* NaZn₅ (space group P6/mmm, hexagonal): r²SCAN volume 16.6 Å^3/atom
* RuAl(110) bonded to rhombohedral trifluoride-type AlF₃(112̄0): r2SCAN+rVV10 interface spacing 2.56 Å
* KNa₂FeO₃ (space group Pnma, orthorhombic): r²SCAN stabilization energy of the best altermagnetic state over the best non-altermagnetic state -218.9 meV per magnetic atom
* CdZn₂Se₃ (space group Cc, monoclinic), at 300 kelvin: r2SCAN+rVV10 phonon frequency below which 50% of the heat is carried for a grain size of 100 nm 42 cm-1, phonon frequency below which 90% of the heat is carried for a grain size of 100 nm 111 cm-1
* AgCuInGaSe₄ (space group I4̄, tetragonal), biaxially strained by +2% in the (100) plane: SOGGA volume 24.2 Å^3/atom
* NbAg₃ (space group P4/nmm, tetragonal), uniaxial [001] strain of -1.5%: LDA density of states N(E) averaged over approximately EF ± 0.2 eV 0.426 states/eV per atom, strain energy Es 1.477 meV per atom, longitudinal stress in uniaxial tension (+) or compression (−) -1.935 GPa
* SrNpZrO₆ (space group P3̄1c, trigonal): r2SCAN+U average QTAIM atomic volume of Sr 18.1 Å³, average QTAIM atomic volume of Np 14.3 Å³, average QTAIM atomic volume of Zr 10.4 Å³, average QTAIM atomic volume of O 16.5 Å³
* Ba₂RuAlO₆ (space group Fm3̄m, cubic), shear strain of +3% between the [110] and [001] directions: v2-sregTM (remark: not the ground state) total magnetic moment per atom 0.30 μB per atom
* Sr₂OTe (space group P4/nmm, tetragonal): HSE calculated minimum direct energy gap 2.84 eV
* Pd₅AuZn₆ (space group Cmmm, orthorhombic): r²SCAN volume 14.2 Å^3/atom
* PbCdSn₂Se₄ (space group P2/m, monoclinic), uniaxial [100] strain of +1.5%: GAM lowest q = 0 optical phonon frequency ν_opt (minus sign if imaginary) -63.88 cm-1
* Hf₂In₂N (space group P3̄m1, trigonal): r2SCAN+rVV10 volume 18.0 Å^3/atom